DFT results

* hexagonal Mg-Pd-Ag compound Mg3Pd2Ag3 [P-62m]: r2SCAN (ρλ)_max (worst transport axis) 12.9 ×10⁻¹⁶ Ω m²
* monoclinic tin tungsten fluoride (SnWF6) [C2/c]: r²SCAN+U shifted to the HSE06 gap index of refraction for b-polarized light (589 nm) 1.74, n(589 nm) at 45° from c 1.76, index of refraction at 589 nm along a principal axis tilted 32° from a 1.84